Simulation summary

Formula  Space group  Theory  Arithmetic mean of the phonon frequencies [cm^-1]  Debye temperature Θ_D based on the mean phonon frequency ⟨ω⟩ [K]  Largest gap in the vibrational density of states (VDOS) [cm^-1]  Energy of zero-point lattice vibrations [meV/atom]  Isochoric specific heat capacity (298 K) [J/g·K]  measured
copper gallium sulfide CuGaS2  Pmn2_1, #31  r2SCAN  209  401  72  38.9  0.456  CuGaS2 (I-42d): Debye temperature 356 K (limit T to 0 K)